DFT results

[DFT (r2SCAN)] LiCa2IO6 (space group P21/c, No. 14): average Bader charge of Li = 0.92 e, average Bader charge of Ca = 1.63 e, average Bader charge of I = 3.64 e, average Bader charge of O = -1.30 e
[DFT (r2SCAN)] sodium actinium plutonium sulfide Na3AcPu2S6 (space group C2/m, No. 12): average Bader charge of Na = 0.87 e, average Bader charge of Ac = 2.04 e, average Bader charge of Pu = 1.83 e, average Bader charge of S = -1.38 e
[DFT (r2SCAN)] Ba(O2)2 (space group P21/c): average Bader charge of Ba = 1.67 e, average Bader charge of O = -0.42 e
[DFT (r2SCAN)] ruthenium platinum copper silicide RuPtCuSi (space group F-43m, No. 216): average Bader charge of Ru = -0.31 e, average Bader charge of Pt = -0.94 e, average Bader charge of Cu = 0.31 e, average Bader charge of Si = 0.94 e
[DFT (r2SCAN)] Ti12GaSn3 (space group Pmmm): average Bader charge of Ti = 0.60 e, average Bader charge of Ga = -1.75 e, average Bader charge of Sn = -1.81 e
[DFT (r2SCAN)] Ag2Au3Zn2 (space group C2/m): average Bader charge of Ag = 0.07 e, average Bader charge of Au = -0.40 e, average Bader charge of Zn = 0.53 e
[DFT (r2SCAN)] praseodymium platinum boride PrPt3B (space group P4mm, No. 99): average Bader charge of Pr = 1.77 e, average Bader charge of Pt = -0.69 e, average Bader charge of B = 0.31 e
[r2SCAN+U+rVV10] thallium lead manganese chloride TlPb2MnCl8 (space group P2/m, No. 10): average Bader charge of Tl = 1.05 e, average Bader charge of Pb = 1.35 e, average Bader charge of Mn = 1.48 e, average Bader charge of Cl = -0.65 e
[DFT (r2SCAN)] TiV4Mo5 intermetallic (space group P4/mmm, No. 123): average Bader charge of Ti = 1.08 e, average Bader charge of V = 0.63 e, average Bader charge of Mo = -0.72 e
[DFT (r2SCAN)] Sc3C2F (space group Immm, No. 71): average Bader charge of Sc = 1.76 e, average Bader charge of C = -2.19 e, average Bader charge of F = -0.90 e
[DFT (r2SCAN)] nickel rhodium sulfide NiRh2S4 (space group Imma, No. 74): average Bader charge of Ni = 0.69 e, average Bader charge of Rh = 0.49 e, average Bader charge of S = -0.42 e
[r2SCAN+U] rubidium copper cobalt fluoride Rb2CuCoF6 (space group Cmmm, No. 65): average Bader charge of Rb = 0.90 e, average Bader charge of Cu = 1.40 e, average Bader charge of Co = 1.54 e, average Bader charge of F = -0.79 e
[DFT (r2SCAN)] YPt3Sn intermetallic (space group I4mm, No. 107): average Bader charge of Y = 1.85 e, average Bader charge of Pt = -0.83 e, average Bader charge of Sn = 0.63 e
[DFT (r2SCAN)] Ta5Fe3 intermetallic (space group P63/mcm, No. 193): average Bader charge of Ta = 0.71 e, average Bader charge of Fe = -1.18 e
[DFT (r2SCAN)] CePt2GaSi (space group P4/nmm): average Bader charge of Ce = 1.65 e, average Bader charge of Pt = -1.49 e, average Bader charge of Ga = 0.37 e, average Bader charge of Si = 0.96 e
[DFT (r2SCAN)] V6WRe intermetallic (space group P4/mmm, No. 123): average Bader charge of V = 0.57 e, average Bader charge of W = -1.45 e, average Bader charge of Re = -1.95 e
[DFT (r2SCAN)] CrSbTe (space group P213): average Bader charge of Cr = 0.88 e, average Bader charge of Sb = -0.29 e, average Bader charge of Te = -0.59 e
[DFT (r2SCAN)] CaLaPt2P2 (space group P-3m1): average Bader charge of Ca = 1.47 e, average Bader charge of La = 1.71 e, average Bader charge of Pt = -0.92 e, average Bader charge of P = -0.67 e
[DFT (r2SCAN)] lanthanum tin silicide La4SnSi (space group P21/m, No. 11): average Bader charge of La = 0.94 e, average Bader charge of Sn = -1.86 e, average Bader charge of Si = -1.92 e
[DFT (r2SCAN)] barium strontium fluoride BaSr2F6 (space group I4/mmm, No. 139): average Bader charge of Ba = 1.70 e, average Bader charge of Sr = 1.73 e, average Bader charge of F = -0.86 e
[r2SCAN+rVV10] C14H12CuN4O4 (space group P21/c, No. 14): average Bader charge of Cu = 1.15 e, average Bader charge of C = 0.56 e, average Bader charge of O = -1.24 e, average Bader charge of N = -1.34 e, average Bader charge of H = 0.12 e
[DFT (r2SCAN)] YFe2In intermetallic (space group Pmma, No. 51): average Bader charge of Y = 1.56 e, average Bader charge of Fe = -0.37 e, average Bader charge of In = -0.83 e
[r2SCAN+U] CuCrSbO6 (space group P42nm, No. 102): average Bader charge of Cu = 1.51 e, average Bader charge of Cr = 2.14 e, average Bader charge of Sb = 3.10 e, average Bader charge of O = -1.13 e
[r2SCAN+U] UPu2F8 (space group C2/m): average Bader charge of U = 2.40 e, average Bader charge of Pu = 2.05 e, average Bader charge of F = -0.81 e
[DFT (r2SCAN)] Nb3Bi intermetallic (space group Pm-3n, No. 223): average Bader charge of Nb = 0.32 e, average Bader charge of Bi = -0.97 e
[DFT (r2SCAN)] LaSc2Pd4Al intermetallic (space group R-3m, No. 166): average Bader charge of La = 1.49 e, average Bader charge of Sc = 1.57 e, average Bader charge of Pd = -1.52 e, average Bader charge of Al = 1.44 e
[DFT (r2SCAN)] potassium zinc platinum oxide K2ZnPt2O6 (space group C2/m, No. 12): average Bader charge of K = 0.86 e, average Bader charge of Zn = 1.32 e, average Bader charge of Pt = 1.54 e, average Bader charge of O = -1.02 e
[DFT (r2SCAN)] K2TlAsF6 (space group P1, No. 1): average Bader charge of K = 0.90 e, average Bader charge of Tl = 0.82 e, average Bader charge of As = 2.03 e, average Bader charge of F = -0.77 e
[DFT (r2SCAN)] La3Au5Zn6 (space group Immm): average Bader charge of La = 1.57 e, average Bader charge of Au = -1.13 e, average Bader charge of Zn = 0.16 e
[DFT (r2SCAN)] Sc6PdAg5 intermetallic (space group Cmmm, No. 65): average Bader charge of Sc = 1.56 e, average Bader charge of Pd = -1.89 e, average Bader charge of Ag = -1.49 e
[DFT (r2SCAN)] SmAuAs2 (space group Pnma): average Bader charge of Sm = 1.66 e, average Bader charge of Au = -0.29 e, average Bader charge of As = -0.69 e
[DFT (r2SCAN)] strontium silver fluoride SrAg5F8 (space group I-4m2, No. 119): average Bader charge of Ag = 0.85 e, average Bader charge of Sr = 1.71 e, average Bader charge of F = -0.75 e